First-principles data

Zr3RhGa3Ge2 (space group P-62m)
functional: r²SCAN
unit cell volume (Z = 1): 155.1 Å³

MnC12N4H8Se2Cl2 (space group P-1)
functional: r2SCAN+rVV10
unit cell volume (29 atoms): 349.7 Å³

Ru8BeGa23 (space group C2/m)
functional: r²SCAN
unit cell volume: 1112 Å³
number of atoms in the cell: 64
volume per atom: 17.37 Å³

WCrOs (space group Imma)
functional: GGA-PBEsol
unit cell volume (Z = 4): 166.1 Å³
volume per atom: 13.84 Å³

PbHfO3 (space group Amm2)
functional: MACE-MPA-0 (machine-learned potential)
unit cell volume: 146.2 Å³
number of atoms in the cell: 10

lithium orthothiostannate (space group I222)
functional: GGA-PBEsol
unit cell volume (18 atoms): 360.5 Å³

SnBiSbSe4 (space group R3m)
functional: LDA
unit cell volume (hexagonal axes): 549.3 Å³
number of atoms in the cell: 21
volume per atom: 26.16 Å³

Ag3Br2Cl2 (space group P-1)
functional: vdW-DF2
unit cell volume (Z = 1): 192.0 Å³

BiCdO2Br (space group Cmcm)
functional: r2SCAN+D4
unit cell volume (Z = 4): 381.4 Å³

zinc-blende SiGe (space group F-43m)
functional: vdW-DF
unit cell volume: 187.4 Å³
number of atoms in the cell: 8

KZn2 (space group Fd-3m)
functional: r²SCAN
unit cell volume: 564.0 Å³
number of atoms in the cell: 24

PtCoSi (space group F-43m)
functional: HSE06
unit cell volume: 161.3 Å³
number of atoms in the cell: 12
volume per atom: 13.44 Å³